tetragonal F$_8$OsRb [P4/nmm, No. 129]; r2SCAN meta-GGA; magnetic moment per formula unit: 0.00 μB